First-principles data

Compound; Symmetry; Functional; Result
Mn₃AlB₄ (manganese aluminum boride); Pmmm; DFT-r2SCAN; "mean on site force constant (Mn) 202 N/m; mean on site force constant (Al) 152 N/m; mean on site force constant (B) 257 N/m"
Ti₇VN₈ (titanium vanadium nitride); Fm3̄m; DFT-r2SCAN; "mean on site force constant (Ti) 197 N/m; mean on site force constant (V) 186 N/m; mean on site force constant (N) 241 N/m"
Rb₂Ni₂TeO₆; C2/m; r2SCAN+U; "mean on site force constant (Rb) 72 N/m; mean on site force constant (Ni) 183 N/m; mean on site force constant (Te) 694 N/m; mean on site force constant (O) 199 N/m"
Ba2SnTe3; P-3m1; r2SCAN+rVV10; "mean on site force constant (Ba) 62 N/m; mean on site force constant (Sn) 30 N/m; mean on site force constant (Te) 54 N/m"
ZnV₃O₇ (zinc vanadium oxide); P1̄; r2SCAN+U; "mean on site force constant (Zn) 161 N/m; mean on site force constant (V) 326 N/m; mean on site force constant (O) 222 N/m"
CsAgPSe₃; P2₁/c; r2SCAN+rVV10; "mean on site force constant (Cs) 25 N/m; mean on site force constant (Ag) 65 N/m; mean on site force constant (P) 284 N/m; mean on site force constant (Se) 119 N/m"
PrHg; Pm-3m; DFT-r2SCAN; "mean on site force constant (Pr) 62 N/m; mean on site force constant (Hg) 37 N/m"
Cs₂Pb₂O₃ (cesium lead oxide); I2₁3; r2SCAN+rVV10; "mean on site force constant (Cs) 43 N/m; mean on site force constant (Pb) 199 N/m; mean on site force constant (O) 111 N/m"
Li2Co(SO4)2; P21/c; r2SCAN+U; "mean on site force constant (Li) 68 N/m; mean on site force constant (Co) 156 N/m; mean on site force constant (S) 1260 N/m; mean on site force constant (O) 373 N/m"
Co₂AlSi₂ (cobalt aluminum silicide); P3̄m1; DFT-r2SCAN; "mean on site force constant (Co) 220 N/m; mean on site force constant (Al) 191 N/m; mean on site force constant (Si) 172 N/m"
LiNdTi2O6; Pmc21; DFT-r2SCAN; "mean on site force constant (Li) 44 N/m; mean on site force constant (Nd) 243 N/m; mean on site force constant (Ti) 374 N/m; mean on site force constant (O) 197 N/m"
NaLi3GeO4; I41/a; DFT-r2SCAN; "mean on site force constant (Na) 40 N/m; mean on site force constant (Li) 85 N/m; mean on site force constant (Ge) 620 N/m; mean on site force constant (O) 225 N/m"